r2SCAN gives CaPdO3 (Cmcm) a bulk modulus K of 161 GPa.

HSE12s gives a neutral Sr vacancy in Sr2ZrSnO6 (C2/m) (30-atom cell) a calculated widest band gap in the vicinity of the Fermi level of 5.416 eV, a calculated energy gap between occupied and unoccupied states of 0.294 eV, a total magnetization of the cell of 2 Bohr magnetons and a maximum local spin moment of 0.407 Bohr magnetons.